We ran r2SCAN meta-GGA on AlAuRh2 (P4/mmm) and found that its plasma frequency is 5.81 eV, its r.m.s. Fermi speed is 5.29 ×10⁵ m/s, its resistivity–mean free path product (ρλ) is 8.18 ×10⁻¹⁶ Ω m², its minimum plasma frequency is 4.20 eV, its maximum Drude plasma frequency is 6.47 eV and its resistivity–mean free path product along the best axis is 6.63 ×10⁻¹⁶ Ω m².
We ran G0W0 with spin-orbit coupling on Nb2Li6O7 (P-1) and found that its calculated bandgap energy is 1.54 eV.
We ran r2SCAN meta-GGA on HfCuGe (P63/mmc) and found that its calculated bandgap energy is 0.00 eV.
When CuAl2(110) [I4/mcm]/Pb2OClF(010) [Cmme] is calculated with r2SCAN+rVV10 (remark: this method failed a lab check: work of separation), the work of separation W_sep is 0.47 J/m2.
When Hf4CuAlN2 (P-6m2) is calculated with r2SCAN meta-GGA, the color coordinate L* is 73, the CIELAB a* is 4, the CIE b* is -5 and the C*_ab is 6.
We ran r2SCAN+rVV10 on ZnNaAsSe3 (P2_1/m) and found that its effective mass of holes in the b direction is 0.33 m0, its hole eff. mass (15° from [101]) is 1.7 m0 and its hole eff. mass (10° from [10−1]) is 6.3 m0.
When marcasite-type RuTe2 (Pnnm) is calculated with r2SCAN meta-GGA, the valence band edge slope dE_v/dT at 300 K with fixed lattice parameters is 0.13 meV/K, the zero-point shift ΔE_VBM without lattice expansion is 23 meV and the VB edge energy shift ΔE_v at 300 K excluding lattice expansion is 49 meV.
When MoGdC2 (Pnma) is calculated with r2SCAN meta-GGA, the stiffness matrix element C11 is 351 GPa, the stiffness matrix element C12 is 146 GPa, the stiffness matrix element C13 is 128 GPa, the stiffness matrix element C22 is 254 GPa, the stiffness matrix element C23 is 154 GPa and the stiffness matrix element C33 is 338 GPa.
We ran r2SCAN+U on U3NiO10 (P-1) (evaluated at temperature T = 300 K) and found that its lattice contribution to the thermal conductivity is 4.9 W/m-K, its lattice contribution to thermal conductivity in the isotopically pure limit is 4.9 W/m-K, its κ_ph with boundary scattering for 100 nm grains is 3.5 W/m-K, its lattice component of thermal diffusivity is 2.1 mm²/s, its constant-volume heat capacity is 2.30 MJ/(m³ K) and its specific-heat-weighted anharmonic phonon linewidth in percent of frequency is 2.1.
We ran r2SCAN+rVV10 with HSE06 band edges on F-43m TaRuSb(110) on I-42d CuInTe2(110) and found that its hole barrier from TaRuSb into CuInTe2 is 0.11 eV and its electron barrier from CuInTe2 into TaRuSb is 0.53 eV.
We ran r2SCAN shifted to the HSE06 gap on PuK2F6 (Immm) and found that its optical absorption edge at 1 μm⁻¹ (direct transitions only) is 4.18 eV, its calculated onset energy in excess of the band gap E_g is 0.54 eV, its optical absorption edge at 10 μm⁻¹ (direct transitions only) is 6.59 eV, its α_dir(589 nm) is 0.00 per μm and its ideal solar conversion efficiency of a 0.5 micron thick PV cell without phonon-assisted absorption is 0.0 %.
When Ga2Pt8Ta (C2/m) is calculated with r2SCAN meta-GGA, the average QTAIM charge of Ta is 1.88 e, the average QTAIM charge of Pt is -0.47 e and the average QTAIM charge of Ga is 0.93 e.